Computed values

compound, space group, theory, result
Cu4Te3Se, Pmm2, r2SCAN+rVV10, cell volume 173.2 Å³; number of formula units Z 1
SrSb2S4, "R-3m, No. 166", r2SCAN+rVV10, "volume of the conventional unit cell (hexagonal axes, 21 atoms) 531.3 Å³"
InGa2AlS6, "R3, No. 146", SevenNet-0 (machine-learned potential), cell volume (hexagonal axes) 581.5 Å³; number of formula units Z 3
La2Ti2O7 pyrochlore, -, r²SCAN, volume of the conventional unit cell 1134 Å³; number of atoms in the cell 88